DFT results

nickel disilicide/gallium nitride (0001) contact | r2SCAN with HSE06 band edges (remark: this method failed its lab check) | n-type SBH 0.41 eV | p-type SBH 2.74 eV
LaIr5 on α-Ga2O3(0001) | r2SCAN with HSE06 band edges (remark: this method failed its lab check) | n-type SBH 1.12 eV | p-type SBH 3.50 eV
NbRu(101) (P4/mmm)/aluminum nitride (11-20) (P6_3mc) contact | r2SCAN+rVV10 with HSE06 band edges (remark: this method failed a lab check: a barrier's change between two metals on one substrate) | n-type SBH 2.81 eV | p-type SBH 2.83 eV
PdGe on Si(110) | r2SCAN with HSE06 band edges | n-type SBH 0.554 eV | p-type SBH 0.565 eV
lithium/silicon(001) contact | r2SCAN with HSE06 band edges | n-type SBH -0.00505 eV | p-type SBH 1.12 eV
lanthanum hexaboride/cadmium telluride (001) contact | r2SCAN with HSE06 band edges (remark: this method failed its lab check) | n-type SBH 0.51 eV | p-type SBH 0.73 eV
tungsten diphosphide (010) (Cmc2_1)/magnesium silicon arsenide (100) (I-42d) contact | r2SCAN+rVV10 with HSE06 band edges (remark: this method failed a lab check: a barrier's change between two metals on one substrate) | n-type SBH 0.98 eV | p-type SBH 0.78 eV
cesium(110) (Im-3m)/scandium(III) selenide (111) (Fddd) contact | r2SCAN+rVV10 with HSE06 band edges (remark: this method failed a lab check: a barrier's change between two metals on one substrate) | n-type SBH 0.15 eV | p-type SBH 1.10 eV
titanium hydride (101) (I4/mmm)/HZO(110) (P-1) [baddeleyite (110)] contact | r2SCAN+rVV10 with HSE06 band edges (remark: this method failed a lab check: a barrier's change between two metals on one substrate) | n-type SBH 1.36 eV | p-type SBH 4.01 eV
Ge0.9Si0.1O1.22N0.52 gate dielectric on gallium nitride | r2SCAN with hybrid band edges (remark: a learned potential made the glass; this method failed a lab check: barrier for electrons) | conduction band offset (CBO, the insulator relative to the semiconductor) 0.754 eV
LaNi2(110) (Fd-3m)/arsenic triselenide (010) (P2_1/c) contact | r2SCAN+rVV10 with HSE06 band edges (remark: this method failed a lab check: a barrier's change between two metals on one substrate) | n-type SBH 0.82 eV | p-type SBH 1.15 eV
substitutional F on the O site at the Pt(110)/β-Ga2O3(100) interface, 1.89×10¹⁴ per cm² | r2SCAN (remark: a lone dopant may differ; an idealized interface; this method failed its lab check on Si and Ge) | electron Schottky barrier height 0.35 eV | Schottky barrier height for holes 2.67 eV